Calculated properties

crystal	symmetry	method	result
MgFeIn4	Pmma, No. 51	r2SCAN meta-GGA	elastic constant (C11) 79.0 GPa; elastic constant (C12) 42.5 GPa; elastic constant (C13) 42.6 GPa; elastic constant (C22) 52.9 GPa; elastic constant (C23) 53.2 GPa; elastic constant (C33) 84.5 GPa
Li4WO5	P-1, No. 2	r2SCAN meta-GGA	bulk over shear modulus 1.53; longitudinal sound speed 5.67 km/s; transverse sound speed 3.35 km/s; mean sound speed 3.71 km/s; Debye temperature 535 K; minimum lattice thermal conductivity 1.6 W/(m K)
HfPd9Cu2	P4/mmm	r2SCAN meta-GGA	permittivity at 633 nm (ε1) -5.7; permittivity at 633 nm (ε2) 19
CoPd4Pt4	I4/mmm, No. 139	r2SCAN meta-GGA	states at the Fermi level per eV per atom of its element (Co 3d) 0.78; states at the Fermi level per eV per atom of its element (Pd 4d) 0.79; states at the Fermi level per eV per atom of its element (Pt 5d) 0.97